* tetragonal Ru₂NbTi (space group P4/mmm), (1 1 0) slab, 8.6 Å thick film: PBEsol average distance from each atom to its closest neighbor 2.602 Å, film thickness t from the outermost nuclear positions 6.746 Å, shortest interatomic distance 2.530 Å
* tetragonal WFeBaRaO₆ (space group I4̄m2): r2SCAN largest atom-resolved magnetic moment 3.43 μ_B, saturation magnetisation μ_0M_s 0.00 T, lowest energy among non-FM spin configurations, referenced to FM -9 meV per magnetic atom